Simulation summary

Ir2W3N in No. 213 by DFT (r2SCAN) -> number of electrons in occupied 5d states per W atom 4.8, normalized first moment of the occupied W 5d projected density of states about E_F -3.54 eV, number of electrons in occupied 5d states per Ir atom 7.8, normalized first moment of the occupied Ir 5d projected density of states about E_F -3.86 eV, number of electrons in occupied 2p states per N atom 4.1, normalized first moment of the occupied N 2p projected density of states about E_F -6.73 eV
AuPdGdSi2 in No. 119 by DFT (r2SCAN) -> number of electrons in occupied 5d states per Gd atom 2.2, normalized first moment of the occupied Gd 5d projected density of states about E_F -2.84 eV, number of electrons in occupied 4f states per Gd atom 7.1, normalized first moment of the occupied Gd 4f projected density of states about E_F -5.54 eV, number of electrons in occupied 4d states per Pd atom 9.3, normalized first moment of the occupied Pd 4d projected density of states about E_F -3.67 eV
UCr3Na4O14 in No. 2 by DFT (r2SCAN) -> number of electrons in occupied 2p states per O atom 4.7, centroid of the occupied O 2p PDOS (E_VBM = 0) -2.04 eV
PdO2 in No. 58 by DFT (r2SCAN) -> number of electrons in occupied 4d states per Pd atom 7.8, centroid of the occupied Pd 4d PDOS (E_VBM = 0) -4.11 eV, number of electrons in occupied 2p states per O atom 4.8, centroid of the occupied O 2p PDOS (E_VBM = 0) -3.64 eV
C16H13BrN2O2 in No. 2 by r²SCAN+rVV10 -> number of electrons in occupied 2p states per C atom 2.7, centroid of the occupied C 2p PDOS (E_VBM = 0) -4.61 eV, number of electrons in occupied 1s states per H atom 0.7, centroid of the occupied H 1s PDOS (E_VBM = 0) -5.08 eV, number of electrons in occupied 2p states per O atom 4.6, centroid of the occupied O 2p PDOS (E_VBM = 0) -3.31 eV
Fe4Co3 in R-3m by DFT (r2SCAN) -> number of electrons in occupied 3d states per Fe atom 6.7, normalized first moment of the occupied Fe 3d projected density of states about E_F -3.10 eV, number of electrons in occupied 3d states per Co atom 7.8, normalized first moment of the occupied Co 3d projected density of states about E_F -2.91 eV
AmFe2SrO6 in No. 31 by r²SCAN+U -> number of electrons in occupied 3d states per Fe atom 5.7, centroid of the occupied Fe 3d PDOS (E_VBM = 0) -5.56 eV, number of electrons in occupied 6d states per Am atom 1.3, centroid of the occupied Am 6d PDOS (E_VBM = 0) -3.54 eV, number of electrons in occupied 5f states per Am atom 5.9, centroid of the occupied Am 5f PDOS (E_VBM = 0) -1.23 eV
CuYCaS3 in No. 63 by DFT (r2SCAN) -> number of electrons in occupied 4d states per Y atom 1.9, number of electrons in occupied 3d states per Cu atom 9.7, centroid of the occupied Cu 3d PDOS (E_VBM = 0) -1.97 eV, number of electrons in occupied 3p states per S atom 5.0, centroid of the occupied S 3p PDOS (E_VBM = 0) -2.99 eV